Simulation summary

rhombohedral ZrWN2 (space group R-3m) was studied in DFT-PBEsol, where its cell volume (hexagonal axes) equals 130.6 Å³, its number of atoms in the cell equals 12 and its volume per atom equals 10.89 Å³. monoclinic Na2Zn3(SeO3)4 (space group C2/c) was studied in DFT-r2SCAN, where its cell volume (84 atoms) equals 1193 Å³. tetragonal AgScS2 (space group I-42d) was studied in MACE-MPA-0 (machine-learned potential), where its cell volume equals 395.9 Å³, its number of atoms in the cell equals 16 and its volume per atom equals 24.74 Å³. hexagonal HfMoN2 (space group P-6m2) was studied in SevenNet-l3i5 (machine-learned potential), where its cell volume equals 44.16 Å³ and its number of formula units Z equals 1. Within r2SCAN+rVV10, tetragonal YMn6Ge2 (space group I4/mmm) is found to have a cell volume (18 atoms) of 297.5 Å³. Within revPBE, hcp Co is found to have a cell volume (2 atoms) of 22.18 Å³. Within DFT-r2SCAN, trigonal CsGeO6Br (space group P312) (remark: doubtful: two programs disagree under PBEsol) is found to have a cell volume (9 atoms) of 142.6 Å³. Within PET-OMat-S (machine-learned potential), orthorhombic Cd2SbPO6 (space group Cmcm) is found to have a cell volume (Z = 4) of 605.5 Å³. monoclinic Mo3W3Pt2 (space group C2) was studied in BEEF-vdW, where its cell volume equals 256.0 Å³ and its number of formula units Z equals 2. triclinic C14H10Bi4 (space group P-1) was studied in r2SCAN+D3(BJ) (remark: doubtful: the k-mesh, or the interpolation on it, may be too coarse), where its cell volume equals 373.9 Å³ and its number of formula units Z equals 1. Within DFT-r2SCAN, triclinic K2Be5H12 (space group P1) is found to have a cell volume (19 atoms) of 205.4 Å³ and a volume per atom of 10.81 Å³. monoclinic Sc2O2IBr (space group C2/m) was studied in vdW-DF2, where its cell volume (24 atoms) equals 553.3 Å³ and its volume per atom equals 23.05 Å³.